Simulation summary

When BaSrPtAg in Amm2 is calculated with r2SCAN, the absorption cross section per particle volume (C_abs/V) for a small sphere immersed in water, 400 to 700 nm is 21 μm²/μm³ and the absorption cross section per particle volume (C_abs/V) for a small sphere immersed in water, 700 to 1350 nm is 9.0 μm²/μm³. When Rh2ZrGe in Cmcm, #63 is calculated with r2SCAN, the absorption cross section per particle volume (C_abs/V) for a small sphere immersed in water, 400 to 700 nm is 12 μm²/μm³ and the absorption cross section per particle volume (C_abs/V) for a small sphere immersed in water, 700 to 1350 nm is 4.4 μm²/μm³. When CoNiPt6 in P4/mmm, #123 is calculated with r2SCAN, the absorption cross section per particle volume (C_abs/V) for a small sphere immersed in water, 400 to 700 nm is 11 μm²/μm³ and the absorption cross section per particle volume (C_abs/V) for a small sphere immersed in water, 700 to 1350 nm is 2.6 μm²/μm³. We ran r2SCAN on Ti2CAs in R3m, #160 and found that its absorption cross section per particle volume (C_abs/V) for a small sphere immersed in water, 400 to 700 nm is 13 μm²/μm³ and its absorption cross section per particle volume (C_abs/V) for a small sphere immersed in water, 700 to 1350 nm is 5.6 μm²/μm³. When MgWB4 in Immm, #71 is calculated with r2SCAN, the absorption cross section per particle volume (C_abs/V) for a small sphere immersed in water, 400 to 700 nm is 20 μm²/μm³ and the absorption cross section per particle volume (C_abs/V) for a small sphere immersed in water, 700 to 1350 nm is 5.1 μm²/μm³. When LiNi3Si in Cmcm, #63 is calculated with r2SCAN, the absorption cross section per particle volume (C_abs/V) for a small sphere immersed in water, 400 to 700 nm is 22 μm²/μm³ and the absorption cross section per particle volume (C_abs/V) for a small sphere immersed in water, 700 to 1350 nm is 6.3 μm²/μm³. We ran r2SCAN on FeCoPt2 in I4/mmm, #139 and found that its absorption cross section per particle volume (C_abs/V) for a small sphere immersed in water, 400 to 700 nm is 11 μm²/μm³ and its absorption cross section per particle volume (C_abs/V) for a small sphere immersed in water, 700 to 1350 nm is 4.5 μm²/μm³. We ran r2SCAN on Sr2Cu4ZnSi3 in P-4m2, #115 and found that its absorption cross section per particle volume (C_abs/V) for a small sphere immersed in water, 400 to 700 nm is 28 μm²/μm³ and its absorption cross section per particle volume (C_abs/V) for a small sphere immersed in water, 700 to 1350 nm is 5.8 μm²/μm³. When Hf2IrCu in P4/mmm is calculated with r2SCAN, the absorption cross section per particle volume (C_abs/V) for a small sphere immersed in water, 400 to 700 nm is 18 μm²/μm³ and the absorption cross section per particle volume (C_abs/V) for a small sphere immersed in water, 700 to 1350 nm is 5.0 μm²/μm³. We ran r2SCAN on Ca2Cu3Ga4 in Fmmm and found that its absorption cross section per particle volume (C_abs/V) for a small sphere immersed in water, 400 to 700 nm is 18 μm²/μm³ and its absorption cross section per particle volume (C_abs/V) for a small sphere immersed in water, 700 to 1350 nm is 3.2 μm²/μm³. We ran r2SCAN on Zr3Ir2PdZnAl2 in Amm2, #38 and found that its absorption cross section per particle volume (C_abs/V) for a small sphere immersed in water, 400 to 700 nm is 13 μm²/μm³ and its absorption cross section per particle volume (C_abs/V) for a small sphere immersed in water, 700 to 1350 nm is 5.1 μm²/μm³. We ran r2SCAN on LaRh3 in R-3m, #166 and found that its absorption cross section per particle volume (C_abs/V) for a small sphere immersed in water, 400 to 700 nm is 13 μm²/μm³ and its absorption cross section per particle volume (C_abs/V) for a small sphere immersed in water, 700 to 1350 nm is 3.3 μm²/μm³.